{"formula": "barium titanium trisulfide", "sg": "Pnma", "xc": "r2SCAN+rVV10", "cell volume [Å³]": 450.2, "number of atoms in the cell": 20, "volume per atom [Å³]": 22.51}
{"formula": "FeScO2(OH)2", "sg": "Cc", "xc": "r2SCAN+U", "conventional cell volume (32 atoms) [Å³]": 285.1}
{"formula": "ReMn3", "sg": "Pm-3n", "xc": "PBE", "unit cell volume (8 atoms) [Å³]": 99.76}
{"formula": "Ti3Ir2PdAl3", "sg": "P-62m", "xc": "HSE06", "unit-cell volume [Å³]": 136.3, "number of formula units Z": 1}
{"formula": "6H-carborundum", "xc": "PET-OMat-S (machine-learned potential)", "volume of the unit cell (Z = 6) [Å³]": 125.8}
{"formula": "Ag₆RbCsTe₄", "sg": "C2/m", "xc": "HISS", "unit-cell volume [Å³]": 942.5, "number of formula units Z": 2}
{"formula": "Mg10AlAs", "sg": "Amm2", "xc": "SevenNet-l3i5 (machine-learned potential)", "conventional cell volume (24 atoms) [Å³]": 522.3}
{"formula": "Fe₂PdPt", "sg": "C2/m", "xc": "EAM (force field)", "unit cell volume [Å³]": 102.9, "number of atoms in the cell": 8}